Calculated properties

According to LDA, Ga$_{4}$ISe$_{2}$S in Cm, monoclinic (remark: doubtful: it relaxed to a cell whose proportions differ from the given one's by over 8%) has a conventional cell volume of 381.3 Å³ and a number of atoms in the cell of 16.